Formula & Space group & System & Method & Result \\
\hline
orthorhombic Ti₄ZnBi & Cmmm, #65 & - & r2SCAN meta-GGA & D(E_F) 0.50 per eV per atom \\
CsTlFe2I8 & P-3 & - & r2SCAN+U+rVV10 & shortest Fe–I bond length 2.55 Å; shortest Tl–I bond length 3.39 Å; shortest Cs–I bond length 4.26 Å \\
Bi2PS & R-3m & on the lattice of Bi2AsS & WC & theoretical energy band gap 0.00 eV \\
orthorhombic TaPd₃ & Pmmn, #59 & - & HSE06 hybrid DFT & lowest q = 0 optical phonon frequency ν_opt (minus sign if imaginary) 92.35 cm^-1 \\